{"formula": "orthorhombic GeSbSe", "sg": "No. 52", "case": "600 K", "xc": "r2SCAN+rVV10", "phonon frequency at which cumulative κ_lat reaches 50% of the total [cm-1]": 22, "phonon frequency at which cumulative κ_lat reaches 90% of the total [cm-1]": 89}
{"formula": "orthorhombic BeCdSe2", "sg": "No. 33", "case": "300 K", "xc": "r2SCAN meta-GGA", "phonon frequency at which cumulative κ_lat reaches 50% of the total [cm-1]": 30, "phonon frequency at which cumulative κ_lat reaches 90% of the total [cm-1]": 74}
{"formula": "orthorhombic AuBaSF", "sg": "No. 67", "case": "300 K", "xc": "r2SCAN meta-GGA", "phonon frequency at which cumulative κ_lat reaches 50% of the total [cm-1]": 31, "phonon frequency at which cumulative κ_lat reaches 90% of the total [cm-1]": 105}
{"formula": "cubic Ba4As2Se", "sg": "No. 227", "case": "300 K", "xc": "r2SCAN+rVV10", "phonon frequency at which cumulative κ_lat reaches 50% of the total [cm-1]": 31, "phonon frequency at which cumulative κ_lat reaches 90% of the total [cm-1]": 84}
{"formula": "rhombohedral Mn2Sr3O6", "sg": "No. 167", "case": "300 K", "xc": "r2SCAN+U", "phonon frequency at which cumulative κ_lat reaches 50% of the total [cm-1]": 68, "phonon frequency at which cumulative κ_lat reaches 90% of the total [cm-1]": 201}
{"formula": "Ti2Pt2InSb", "sg": "I-42d", "case": "at 600 K", "xc": "r2SCAN meta-GGA", "phonon frequency at which cumulative κ_lat reaches 50% of the total [cm-1]": 48, "phonon frequency at which cumulative κ_lat reaches 90% of the total [cm-1]": 100}
{"formula": "praseodymium stannate pyrochlore", "case": "600 K", "xc": "r2SCAN meta-GGA", "phonon frequency at which cumulative κ_lat reaches 50% of the total [cm-1]": 52, "phonon frequency at which cumulative κ_lat reaches 90% of the total [cm-1]": 186}
{"formula": "orthorhombic Nb2B3", "sg": "No. 63", "case": "300 K", "xc": "r2SCAN meta-GGA", "phonon frequency at which cumulative κ_lat reaches 50% of the total [cm-1]": 144, "phonon frequency at which cumulative κ_lat reaches 90% of the total [cm-1]": 202}
{"formula": "hexagonal AlNiLa3S7", "sg": "No. 173", "case": "600 K", "xc": "r2SCAN meta-GGA", "phonon frequency at which cumulative κ_lat reaches 50% of the total [cm-1]": 35, "phonon frequency at which cumulative κ_lat reaches 90% of the total [cm-1]": 84}
{"formula": "orthorhombic CrGaSe3", "sg": "No. 36", "case": "300 K", "xc": "r2SCAN+rVV10", "phonon frequency at which cumulative κ_lat reaches 50% of the total [cm-1]": 48, "phonon frequency at which cumulative κ_lat reaches 90% of the total [cm-1]": 103}
{"formula": "trigonal ordered MoTe1.5Se0.5", "sg": "No. 156", "case": "300 K", "xc": "r2SCAN+rVV10", "phonon frequency at which cumulative κ_lat reaches 50% of the total [cm-1]": 54, "phonon frequency at which cumulative κ_lat reaches 90% of the total [cm-1]": 99}
{"formula": "mullite-type Mn2GdO5", "case": "600 K", "xc": "r2SCAN+U", "phonon frequency at which cumulative κ_lat reaches 50% of the total [cm-1]": 65, "phonon frequency at which cumulative κ_lat reaches 90% of the total [cm-1]": 197}
{"formula": "monoclinic DySCl", "sg": "No. 14", "case": "300 K", "xc": "r2SCAN meta-GGA", "phonon frequency at which cumulative κ_lat reaches 50% of the total [cm-1]": 47, "phonon frequency at which cumulative κ_lat reaches 90% of the total [cm-1]": 209}
{"formula": "lead-tin yellow type I (Pb2SnO4)", "sg": "No. 135", "case": "300 K", "xc": "r2SCAN meta-GGA", "phonon frequency at which cumulative κ_lat reaches 50% of the total [cm-1]": 28, "phonon frequency at which cumulative κ_lat reaches 90% of the total [cm-1]": 237}
{"formula": "tetragonal DyPS4", "sg": "No. 142", "case": "600 K", "xc": "r2SCAN meta-GGA", "phonon frequency at which cumulative κ_lat reaches 50% of the total [cm-1]": 29, "phonon frequency at which cumulative κ_lat reaches 90% of the total [cm-1]": 60}
{"formula": "triclinic PdAgF6", "sg": "No. 2", "case": "300 K", "xc": "r2SCAN meta-GGA", "phonon frequency at which cumulative κ_lat reaches 50% of the total [cm-1]": 49, "phonon frequency at which cumulative κ_lat reaches 90% of the total [cm-1]": 160}
{"formula": "Ba2InAlTe5", "sg": "Cmc21", "case": "at 300 K", "xc": "r2SCAN+rVV10", "phonon frequency at which cumulative κ_lat reaches 50% of the total [cm-1]": 31, "phonon frequency at which cumulative κ_lat reaches 90% of the total [cm-1]": 99}
{"formula": "cubic Cr4InNiSe8", "sg": "No. 216", "case": "300 K", "xc": "r2SCAN meta-GGA", "phonon frequency at which cumulative κ_lat reaches 50% of the total [cm-1]": 44, "phonon frequency at which cumulative κ_lat reaches 90% of the total [cm-1]": 110}
{"formula": "olivine-type Mg2GeS4", "case": "300 K", "xc": "r2SCAN meta-GGA", "phonon frequency at which cumulative κ_lat reaches 50% of the total [cm-1]": 58, "phonon frequency at which cumulative κ_lat reaches 90% of the total [cm-1]": 131}
{"formula": "orthorhombic Al2Sr3N4", "sg": "No. 52", "case": "300 K", "xc": "r2SCAN meta-GGA", "phonon frequency at which cumulative κ_lat reaches 50% of the total [cm-1]": 70, "phonon frequency at which cumulative κ_lat reaches 90% of the total [cm-1]": 410}
{"formula": "trigonal SnTiGeO6", "sg": "No. 163", "case": "300 K", "xc": "r2SCAN meta-GGA", "phonon frequency at which cumulative κ_lat reaches 50% of the total [cm-1]": 78, "phonon frequency at which cumulative κ_lat reaches 90% of the total [cm-1]": 213}
{"formula": "PbAc3Ga5O14", "sg": "P321", "case": "at 300 K", "xc": "r2SCAN meta-GGA", "phonon frequency at which cumulative κ_lat reaches 50% of the total [cm-1]": 52, "phonon frequency at which cumulative κ_lat reaches 90% of the total [cm-1]": 274}
{"formula": "monoclinic Ga4MnO8", "sg": "No. 12", "case": "600 K", "xc": "r2SCAN+U", "phonon frequency at which cumulative κ_lat reaches 50% of the total [cm-1]": 84, "phonon frequency at which cumulative κ_lat reaches 90% of the total [cm-1]": 236}
{"formula": "tetragonal CuRhLa2As2O2", "sg": "No. 115", "case": "300 K", "xc": "r2SCAN meta-GGA", "phonon frequency at which cumulative κ_lat reaches 50% of the total [cm-1]": 97, "phonon frequency at which cumulative κ_lat reaches 90% of the total [cm-1]": 373}
{"formula": "monoclinic Sm3SbO3", "sg": "No. 12", "case": "300 K", "xc": "r2SCAN meta-GGA", "phonon frequency at which cumulative κ_lat reaches 50% of the total [cm-1]": 47, "phonon frequency at which cumulative κ_lat reaches 90% of the total [cm-1]": 126}
{"formula": "clinopyroxene cobalt metagermanate", "case": "300 K", "xc": "r2SCAN+U", "phonon frequency at which cumulative κ_lat reaches 50% of the total [cm-1]": 65, "phonon frequency at which cumulative κ_lat reaches 90% of the total [cm-1]": 179}
{"formula": "CaTi2O4", "sg": "Cmcm", "case": "at 600 K", "xc": "r2SCAN+U", "phonon frequency at which cumulative κ_lat reaches 50% of the total [cm-1]": 106, "phonon frequency at which cumulative κ_lat reaches 90% of the total [cm-1]": 305}
{"formula": "Rb2MnP2S6", "sg": "P21/c", "case": "at 300 K", "xc": "r2SCAN+rVV10", "phonon frequency at which cumulative κ_lat reaches 50% of the total [cm-1]": 34, "phonon frequency at which cumulative κ_lat reaches 90% of the total [cm-1]": 135}
{"formula": "rhombohedral Pt3CoO8", "sg": "No. 166", "case": "300 K", "xc": "r2SCAN+rVV10", "phonon frequency at which cumulative κ_lat reaches 50% of the total [cm-1]": 83, "phonon frequency at which cumulative κ_lat reaches 90% of the total [cm-1]": 181}
{"formula": "orthorhombic VCu3O6", "sg": "No. 36", "case": "300 K", "xc": "r2SCAN meta-GGA", "phonon frequency at which cumulative κ_lat reaches 50% of the total [cm-1]": 89}
{"formula": "tetragonal ordered Ga0.5Al0.5Sb", "sg": "No. 115", "case": "600 K", "xc": "r2SCAN+rVV10", "phonon frequency at which cumulative κ_lat reaches 50% of the total [cm-1]": 35, "phonon frequency at which cumulative κ_lat reaches 90% of the total [cm-1]": 79}
{"formula": "NASICON-type CdZr4P6O24", "case": "300 K", "xc": "r2SCAN meta-GGA", "phonon frequency at which cumulative κ_lat reaches 90% of the total [cm-1]": 258}